Simulation summary

(HfO$_{2}$)$_{0.83}$(TiO$_{2}$)$_{0.09}$(ZrO$_{2}$)$_{0.08}$ glass; r2SCAN+rVV10 (remark: a learned potential made the glass; this method failed its lab check; its conductivities tend to be low); Allen–Feldman (AF) thermal conductivity at room temperature: 0.846 W/(m·K); thermal diffusivity κ/(ρc) at room temperature: 0.333 mm²/s
Au$_{3}$SiBi (space group Pmn2$_{1}$, #31); r2SCAN meta-GGA; number of electrons in occupied 5d states per Au atom: 9.6; centre of gravity of the occupied Au 5d states with respect to the Fermi energy: -4.83 eV; number of electrons in occupied 3p states per Si atom: 3.1; centre of gravity of the occupied Si 3p states with respect to the Fermi energy: -4.04 eV; number of electrons in occupied 6s states per Bi atom: 1.9; centre of gravity of the occupied Bi 6s states with respect to the Fermi energy: -11.02 eV
IrPtSn$_{2}$ (space group P$\bar{3}$m1, #164); r2SCAN meta-GGA; bare Drude plasma energy: 7.07 eV; smallest principal value of unscreened ħω_p: 5.57 eV; energy of the lowest-lying plasmon: 15.38 eV; −ε′/ε″ (633 nm): 0.56; solar absorptance at zero transmittance: 37 %; daylight transmission at 10 nm thickness: 35 %
Ba$_{2}$PtAg$_{3}$ (space group Fmmm, #69); r2SCAN meta-GGA; product of resistivity and electron mean free path along the least favourable axis: 42.7 ×10⁻¹⁶ Ω m²